Calculations on AgGa2ZrO6 in P2/c with r2SCAN meta-GGA yield a unit cell volume (80 atoms) of 920.0 Å³ and a volume per atom of 11.50 Å³.
Calculations on CaIrAs in Cmcm with r2SCAN meta-GGA yield a unit cell volume (Z = 4) of 227.6 Å³ and a volume per atom of 18.97 Å³.
Calculations on Ba4Sr3MgGe4 in Pm with HSE06 hybrid DFT yield a unit cell volume (Z = 1) of 416.7 Å³.
With r2SCAN meta-GGA, we obtain for MoRu in P-6m2 a unit cell volume of 29.15 Å³, a number of formula units Z of 1 and a volume per atom of 14.58 Å³.
Calculations on NaBaCoF6 in Cc with PBE+U yield a unit cell volume of 599.8 Å³ and a number of atoms in the cell of 36.
Calculations on InSe in Pnnm with DFT (PBEsol) yield a unit cell volume of 204.1 Å³, a number of atoms in the cell of 8 and a volume per atom of 25.51 Å³.
With BLYP, we obtain for Cr2GaC MAX phase in P63/mmc a unit cell volume of 93.48 Å³ and a number of formula units Z of 2.
With r2SCAN meta-GGA, we obtain for ThPt2Ge2 in P4/nmm a unit cell volume of 190.5 Å³, a number of atoms in the cell of 10 and a volume per atom of 19.05 Å³.
Calculations on TiHfS4 in C2/m with r2SCAN+D3(BJ) yield a unit cell volume of 247.7 Å³ and a number of formula units Z of 2.
Calculations on Sn2SiGeO8 in Immm with DFT (PBEsol) yield a unit cell volume of 248.7 Å³ and a number of formula units Z of 2.
Calculations on HfTe2 in Fd-3m with r2SCAN+rVV10 yield a unit cell volume (Z = 16) of 1492 Å³.
Calculations on Co3Cu in R-3m with r2SCAN meta-GGA yield a unit cell volume (hexagonal axes, 12 atoms) of 131.4 Å³.
With r2SCAN meta-GGA, we obtain for NbIr7 in Fm-3m a unit cell volume (32 atoms) of 464.5 Å³.
Calculations on HfNbHS4 in P3m1 with r2SCAN+D4 yield a unit cell volume (7 atoms) of 129.8 Å³.
Calculations on galena (PbS) in Fm-3m with PET-MAD-S 1.6 (machine-learned potential) yield a unit cell volume (8 atoms) of 214.3 Å³.
With r2SCAN+U, we obtain for Cu6CrO8 in Pm-3 a unit cell volume of 157.8 Å³ and a number of formula units Z of 1.
With DFT-LDA, we obtain for Sn2GeSSe5 in P3m1 a unit cell volume of 206.2 Å³ and a number of atoms in the cell of 9.
With DFT (PBE), we obtain for Sc4Ni7Ga6 in Im-3m a unit cell volume of 499.8 Å³ and a number of atoms in the cell of 34.
With PET-OMAD-S (machine-learned potential), we obtain for Ge3Sn in P-4m2 a unit cell volume of 102.5 Å³, a number of formula units Z of 1 and a volume per atom of 25.63 Å³.
With PET-OMat-S (machine-learned potential), we obtain for Ta3MoW2B6 in C2 a unit cell volume of 261.2 Å³ and a number of formula units Z of 2.
With r2SCAN+rVV10, we obtain for Y6Se3S2 in R-3m a unit cell volume (hexagonal axes, 33 atoms) of 788.4 Å³.
Calculations on Zn5NiSe8 in F-43m with r2SCAN meta-GGA yield a unit cell volume (Z = 4) of 1167 Å³.
Calculations on HfTi3N4 in Cmmm with DFT (PBEsol) yield a unit cell volume of 157.9 Å³, a number of formula units Z of 2 and a volume per atom of 9.870 Å³.
With DFT (PBEsol), we obtain for Mn2NiZnC in P4/mmm a unit cell volume (5 atoms) of 53.78 Å³.
Calculations on RbSrBr3 in Cmcm with r2SCAN+rVV10 yield a unit cell volume of 720.0 Å³, a number of atoms in the cell of 20 and a volume per atom of 36.00 Å³.
Calculations on Al5Ga3 in C2/m with PET-OMAD-S (machine-learned potential) (remark: doubtful) yield a unit cell volume (16 atoms) of 263.8 Å³.
Calculations on Ba2HfReO6 in P4/mmm with DFT (PBE) yield a unit cell volume (10 atoms) of 141.0 Å³ and a volume per atom of 14.10 Å³.
With MS0, we obtain for Sr2LuAsO6 in C2/m a unit cell volume of 255.5 Å³ and a number of atoms in the cell of 20.
With r2SCAN meta-GGA, we obtain for HfZr7B4N4 in Cm a unit cell volume (32 atoms) of 409.8 Å³ and a volume per atom of 12.81 Å³.
With AM05, we obtain for L11 PtPd in R-3m a unit cell volume (hexagonal axes) of 87.80 Å³ and a number of formula units Z of 3.
With r2SCAN meta-GGA, we obtain for NaCaTi2W2Co4GeAs5 in Pm a unit cell volume (16 atoms) of 274.7 Å³.
With MACE-MPA-0 (machine-learned potential), we obtain for BiVO2Se2 in Cmmm a unit cell volume (12 atoms) of 234.9 Å³ and a volume per atom of 19.58 Å³.